First-principles data

r2SCAN predicts that Sr₃Al₂As₄ (strontium aluminum arsenide) (C2/c) (remark: without LO-TO splitting) has an ω_max(Γ) of 347 1/cm.
PBEsol predicts that LaScZn₄ intermetallic (P6/mmm) has a frequency of the lowest Γ-point optical mode (negative values denote imaginary frequencies) of 61.08 1/cm, a ρ_ab (phonon-limited, 300 K) of 60.86 μΩ cm, a phonon resistivity ρ_ph parallel to c at T = 300 K of 83.37 μΩ cm, an EPC constant λ of 0.762 and an electron MFP at 300 K of 2.703 nm.
r2SCAN gives Y₂Ti₄O₁₁ (yttrium titanium oxide) (C2/c) a minimum titanium–oxygen bond distance d_min of 1.75 Å and a minimum yttrium–oxygen bond distance d_min of 2.25 Å.
r2SCAN predicts that Y₂IrIn intermetallic (P4/mmm) has a hyperbolic window width of 0.00 eV and a mean interband ε″ (800–2500 nm) of 27.
r2SCAN predicts that RhSnSbO6 (P42nm) (at 600 K) has a wavenumber below which modes carry 50% of the heat in a polycrystal with 100 nm grains of 115 1/cm and a wavenumber below which modes carry 90% of the heat in a polycrystal with 100 nm grains of 253 1/cm.
r²SCAN+U shifted to the HSE06 gap predicts that Ca₃MnO₄ (calcium manganese oxide) (Cmmm) has a direct absorption edge (α = 1 μm⁻¹) of 4.95 eV, a calculated onset–gap separation (E_onset − E_gap) of 0.53 eV, a direct absorption edge (α = 10 μm⁻¹) of 5.91 eV, a direct optical absorption coefficient α at λ = 589 nm of 0.00 per μm and an ideal solar cell efficiency η (thickness L = 0.5 μm, direct absorption) of 0.0 %.
r²SCAN+rVV10 predicts that Ta₄MoSe₉S (R3m) has an electric field gradient V_zz at Mo of -8.29 ×10²¹ V/m², a (V_xx − V_yy)/V_zz at the Mo site of 0.00, an abs(C_Q) for Mo of 4.41 MHz, a maximum molybdenum nuclear quadrupole resonance (NQR) frequency of 1.32 MHz, an electric field gradient V_zz at S of -2.98 ×10²¹ V/m² and a (V_xx − V_yy)/V_zz at the S site of 0.00.
r2SCAN predicts that Ba3Cu2O5 (Immm) has a vibrational free energy at 50 K of 43 meV per atom, a vibrational free energy at 100 K of 40 meV per atom, a vibrational free energy at 200 K of 25 meV per atom, a vibrational free energy at 298 K of 1 meV per atom, a vibrational free energy at 600 K of -114 meV per atom and a vibrational free energy at 1000 K of -325 meV per atom.